First-principles data

tetragonal CaCu9Sn4 (I4/mcm) / r²SCAN / elastic constant (C11): 159 GPa / elastic constant (C12): 101 GPa / elastic constant (C13): 59.3 GPa / elastic constant (C33): 191 GPa / elastic constant (C44): 49.2 GPa / elastic constant (C66): 58.8 GPa
orthorhombic Cd3SeS2 (Fdd2) / r2SCAN+rVV10 / elastic constant (C44): 23.7 GPa / elastic constant (C55): 23.6 GPa / elastic constant (C66): 8.3 GPa
orthorhombic MgSn2O3 (Pnma) / r²SCAN / elastic constant (C11): 59.1 GPa / elastic constant (C12): 35.5 GPa / elastic constant (C13): 22.8 GPa / elastic constant (C22): 109 GPa / elastic constant (C23): 71.6 GPa / elastic constant (C33): 95.8 GPa
monoclinic Li3Ni2OsO6 (C2/m) / r2SCAN+U / elastic constant (C46): -14.6 GPa
rhombohedral Ba3Tm4O9 (R32) / r²SCAN / elastic constant (C11): 208 GPa / elastic constant (C12): 87.1 GPa / elastic constant (C13): 60.1 GPa / elastic constant (C33): 235 GPa / elastic constant (C44): 46.2 GPa / elastic constant (C14): -6.5 GPa
cubic MgGa3 (Pm-3m) / r²SCAN / elastic constant (C11): 85.4 GPa / elastic constant (C12): 44.9 GPa / elastic constant (C44): 14.7 GPa
monoclinic Sc3MnSi3 (C2/m) / r²SCAN / elastic constant (C44): 89.4 GPa / elastic constant (C55): 62.1 GPa / elastic constant (C66): 84.8 GPa / elastic constant (C15): -4.4 GPa / elastic constant (C25): -6.2 GPa / elastic constant (C35): 4.9 GPa
orthorhombic ordered LaAs0.25P0.75 (Cmmm) / r2SCAN+rVV10 / elastic constant (C11): 136 GPa / elastic constant (C12): 27.9 GPa / elastic constant (C13): 65.2 GPa / elastic constant (C22): 175 GPa / elastic constant (C23): 27.9 GPa / elastic constant (C33): 136 GPa
SrRh2SiAs (I4mm) / r²SCAN / elastic constant (C11): 189 GPa / elastic constant (C12): 62.3 GPa / elastic constant (C13): 56.3 GPa / elastic constant (C33): 74.6 GPa / elastic constant (C44): 67.5 GPa / elastic constant (C66): 80.0 GPa
tetragonal HfPd5Sb (P4/mmm) / r²SCAN / elastic constant (C11): 200 GPa / elastic constant (C12): 135 GPa / elastic constant (C13): 130 GPa / elastic constant (C33): 201 GPa / elastic constant (C44): 58.2 GPa / elastic constant (C66): 80.4 GPa
monoclinic CaGeIrO5 (C2/c) / r²SCAN (remark: elastically unstable) / elastic constant (C11): 188 GPa / elastic constant (C12): 85.0 GPa / elastic constant (C13): 49.2 GPa / elastic constant (C22): 283 GPa / elastic constant (C23): 88.0 GPa / elastic constant (C33): 202 GPa
tetragonal Sr2MgGa3Sn4 (P-4m2) / r²SCAN / elastic constant (C11): 59.0 GPa / elastic constant (C12): 49.4 GPa / elastic constant (C13): 32.8 GPa / elastic constant (C33): 66.1 GPa / elastic constant (C44): 21.0 GPa / elastic constant (C66): 7.8 GPa
InCl3 (C2/m) / r2SCAN+rVV10 / elastic constant (C44): 5.8 GPa / elastic constant (C55): 5.8 GPa / elastic constant (C66): 12.8 GPa / elastic constant (C15): 0.6 GPa / elastic constant (C25): -1.4 GPa / elastic constant (C35): -0.4 GPa
Pb3ZrTi2O9 (Cm) / r²SCAN / elastic constant (C44): 69.1 GPa / elastic constant (C55): 24.3 GPa / elastic constant (C66): 44.5 GPa / elastic constant (C15): -31.8 GPa / elastic constant (C25): 12.1 GPa / elastic constant (C35): -34.2 GPa
tetragonal BaMg2ZnGe (I4mm) / r²SCAN / elastic constant (C11): 88.4 GPa / elastic constant (C12): 18.7 GPa / elastic constant (C13): 26.8 GPa / elastic constant (C33): 71.6 GPa / elastic constant (C44): 38.3 GPa / elastic constant (C66): 31.6 GPa
hexagonal U3Co7B2 (P6_3/mmc) / r²SCAN / elastic constant (C11): 344 GPa / elastic constant (C12): 107 GPa / elastic constant (C13): 123 GPa / elastic constant (C33): 332 GPa / elastic constant (C44): 75.6 GPa
Na2HPO4 (P21/c) / r²SCAN / elastic constant (C11): 63.7 GPa / elastic constant (C12): 40.1 GPa / elastic constant (C13): 27.8 GPa / elastic constant (C22): 95.4 GPa / elastic constant (C23): 34.0 GPa / elastic constant (C33): 92.2 GPa
monoclinic Sr2LaIn2Sb4 (C2/m) / r2SCAN+rVV10 / elastic constant (C11): 57.5 GPa / elastic constant (C12): 17.1 GPa / elastic constant (C13): 19.5 GPa / elastic constant (C22): 53.2 GPa / elastic constant (C23): 36.6 GPa / elastic constant (C33): 54.0 GPa
hexagonal Nb3SeS3 (P6_3/m) / r²SCAN / elastic constant (C11): 121 GPa / elastic constant (C12): 47.0 GPa / elastic constant (C13): 65.7 GPa / elastic constant (C33): 196 GPa / elastic constant (C44): 66.4 GPa
SrAl2Te2Se2 (Cccm) / r2SCAN+rVV10 / elastic constant (C11): 87.0 GPa / elastic constant (C12): 19.3 GPa / elastic constant (C13): 14.6 GPa / elastic constant (C22): 47.7 GPa / elastic constant (C23): 13.8 GPa / elastic constant (C33): 54.5 GPa
orthorhombic Ho2Cu2O5 (Pna2_1) / r²SCAN / elastic constant (C44): 51.0 GPa / elastic constant (C55): 73.4 GPa / elastic constant (C66): 35.0 GPa
monoclinic ordered Mg0.125Zn0.875O (Cm) / r²SCAN / elastic constant (C46): -0.2 GPa
tetragonal SrVHO2 (P4/mmm) / r²SCAN / elastic constant (C11): 332 GPa / elastic constant (C12): 104 GPa / elastic constant (C13): 52.2 GPa / elastic constant (C33): 217 GPa / elastic constant (C44): 78.1 GPa / elastic constant (C66): 126 GPa
tetragonal Ba3P2 (I-42d) / r2SCAN+rVV10 / elastic constant (C11): 64.2 GPa / elastic constant (C12): 13.9 GPa / elastic constant (C13): 15.2 GPa / elastic constant (C33): 64.3 GPa / elastic constant (C44): 16.2 GPa / elastic constant (C66): 13.5 GPa